Simulation summary

[DFT-PBEsol] CaZnSn (space group P63/mmc), on the lattice of BaZnSn (remark: doubtful): phonon resistivity ρ_ph perpendicular to c at T = 300 K = 182.9 μΩ cm, c-axis resistivity due to electron-phonon scattering at 300 K = 301.5 μΩ cm, electron-phonon coupling constant λ = 0.779, electron MFP at 300 K = 2.676 nm
[DFT-r2SCAN] ZrTiCSe (space group P-6m2): phonon resistivity ρ_ph perpendicular to c at T = 300 K = 19.33 μΩ cm, c-axis resistivity due to electron-phonon scattering at 300 K = 37.43 μΩ cm, electron-phonon coupling constant λ = 0.152, electron MFP at 300 K = 16.33 nm